[dielectric-dependent PBE0] a-Dy2Zr2O7/MoS2 monolayer stack (remark: a learned potential made the glass; this method failed its lab check; 4f levels left out): calculated band-gap energy of the gate insulator = 5.776 eV
[dielectric-dependent PBE0] a-Sr0.7Sc0.3O1.15/GaN stack (remark: a learned potential made the glass): calculated band-gap energy of the gate insulator = 4.802 eV
[dielectric-dependent PBE0] a-Sr0.6Ta0.4O1.6/4H-SiC stack (remark: a learned potential made the glass): calculated band-gap energy of the gate insulator = 6.160 eV
[dielectric-dependent PBE0] a-Sm0.6Y0.4O1.5/GaN stack (remark: a learned potential made the glass; 4f levels left out): calculated band-gap energy of the gate insulator = 5.155 eV
[dielectric-dependent PBE0] amorphous Ti0.9Ca0.1O1.9 on GaN (remark: a learned potential made the glass): calculated band-gap energy of the gate insulator = 4.566 eV
[dielectric-dependent PBE0] a-Hf0.8Be0.2O1.8/4H-SiC stack (remark: a learned potential made the glass): calculated band-gap energy of the gate insulator = 6.262 eV
[dielectric-dependent PBE0] a-Si0.6La0.4O1.8/MoTe2 monolayer stack (remark: a learned potential made the glass; this method failed its lab check): calculated band-gap energy of the gate insulator = 7.354 eV
[dielectric-dependent PBE0] a-Al0.9B0.1O1.5/4H-SiC stack (remark: a learned potential made the glass): calculated band-gap energy of the gate insulator = 7.371 eV
[dielectric-dependent PBE0] a-SnO2/4H-SiC stack (remark: a learned potential made the glass): calculated band-gap energy of the gate insulator = 2.888 eV
[dielectric-dependent PBE0] a-Sr0.8Al0.2O0.67N0.29/4H-SiC stack (remark: a learned potential made the glass): calculated band-gap energy of the gate insulator = 2.840 eV
[dielectric-dependent PBE0] a-Mg0.9Nb0.1O1.15/GaN stack (remark: a learned potential made the glass): calculated band-gap energy of the gate insulator = 5.755 eV